DFT-r2SCAN predicts that the amorphous Al2O3/crystalline HfMoN2 interface, interfacial oxygen 4.5 nm⁻² (remark: a learned potential made the glass) has a work function of the parted electrode of 5.663 eV.
DFT-r2SCAN gives alpha-PbO2 (Pbcn) an absorption of a small sphere in water (400 to 700 nm) of 7.8 μm²/μm³ and an absorption of a small sphere in water (700 to 1350 nm) of 3.3 μm²/μm³.
r2SCAN+U predicts that CrO(OH) (Pmn21) (at 600 K) has a median free path (heat carriers) of 30 nm, a median speed (heat carriers) of 4.6 km/s and a median lifetime (heat carriers) of 6.0 ps.
DFT-r2SCAN predicts that CuMg2P2O8 (P-1) (at 300 kelvin) has a lattice thermal conductivity (a) of 15 W/(m K), a lattice thermal conductivity (b) of 12 W/(m K) and a lattice thermal conductivity (c) of 11 W/(m K).
r2SCAN+SOC predicts that Pd2GeO6 (C2/m) has a undoped Seebeck coefficient (900 K) of -530 μV/K.
r2SCAN+rVV10 predicts that CsPO2S (P-1) has a rms displacement at 298 K (O, a) of 0.150 Å, a rms displacement at 298 K (O, b) of 0.171 Å, a rms displacement at 298 K (O, c) of 0.167 Å, a rms displacement at 298 K (S, a) of 0.204 Å, a rms displacement at 298 K (S, b) of 0.159 Å and a rms displacement at 298 K (S, c) of 0.170 Å.
DFT-r2SCAN predicts that Sc5Si6 (scandium silicide) (Cmmm) has a ratio of the second-greatest to the greatest of the three principal plasma energies of 0.53, a share of sunlight that a flat surface absorbs of 47 %, a transmittance of daylight through a film 10 nm thick of 25 %, a plasmonic quality −ε1/ε2 at 633 nm of 0.00, a reflectance at 633 nm of 53 % and a contrast of the reflectance between polarisations at 633 nm of 4 points.
DFT-r2SCAN predicts that Al3SiCN3 (Pm) has a density of 3.259 g/cm³, a mean distance to the nearest neighbour of 1.849 Å, a lattice constant a of 4.993 Å, a lattice constant b of 3.097 Å, a lattice constant c of 5.373 Å and a β of the conventional cell of 90.40 °.